{"compound": "SiO2", "space_group": "I-4", "method": "BKS (force field)", "remark": "doubtful", "unit cell volume [Å³]": 370.0, "number of atoms in the cell": 24, "volume per atom [Å³]": 15.42}
{"compound": "In₄ScAl₃N₈", "space_group": "#8", "method": "PET-MAD-S 1.6 (machine-learned potential)", "unit cell volume (32 atoms) [Å³]": 425.8}
{"compound": "AlB₃N₄", "space_group": "#25", "method": "rev-vdW-DF2", "unit cell volume (Z = 1) [Å³]": 82.92}
{"compound": "In₄GaP₃Sb₂", "space_group": "#8", "method": "PET-OMat-S+D3(BJ) (machine-learned potential)", "unit cell volume [Å³]": 554.5, "number of formula units Z": 2}
{"compound": "PdC", "space_group": "#147", "method": "r²SCAN+rVV10", "unit cell volume [Å³]": 846.0, "number of formula units Z": 36}
{"compound": "Hg₂GeSiAs₄", "space_group": "#1", "method": "PET-OMAD-S (machine-learned potential)", "unit cell volume [Å³]": 395.3, "number of formula units Z": 2}
{"compound": "HfWO₅", "space_group": "#26", "method": "DFT-PBEsol", "unit cell volume [Å³]": 268.2, "number of atoms in the cell": 14, "volume per atom [Å³]": 19.16}
{"compound": "BaCuO₂", "space_group": "#62", "method": "r²SCAN+U", "unit cell volume (Z = 4) [Å³]": 258.1, "volume per atom [Å³]": 16.13}
{"compound": "cubic Laves phase CePt₂", "method": "r²SCAN+rVV10", "unit cell volume (Z = 8) [Å³]": 460.6, "volume per atom [Å³]": 19.19}
{"compound": "ScGaP₂O₈", "space_group": "#81", "method": "DFT-PBEsol", "unit cell volume (12 atoms) [Å³]": 203.9}
{"compound": "MnBeSeTe", "space_group": "P3m1", "method": "DFT-HSE06", "unit cell volume [Å³]": 290.8, "number of atoms in the cell": 12}
{"compound": "Rb₂PbGe", "space_group": "#5", "method": "r²SCAN+rVV10", "unit cell volume (Z = 8) [Å³]": 1267, "volume per atom [Å³]": 39.60}
{"compound": "AlCrF5", "space_group": "Immm", "method": "r²SCAN+U+rVV10", "unit cell volume [Å³]": 165.9, "number of formula units Z": 2}
{"compound": "AlGeSb", "space_group": "P-3m1", "method": "DFT-PBEsol", "unit cell volume (6 atoms) [Å³]": 165.0}
{"compound": "Heusler MnCo₂Sb", "space_group": "#225", "method": "DFT-PBEsol", "unit cell volume (16 atoms) [Å³]": 209.0}
{"compound": "SmAl₂Ge₂", "space_group": "#164", "method": "DFT-r2SCAN", "unit cell volume (5 atoms) [Å³]": 106.1}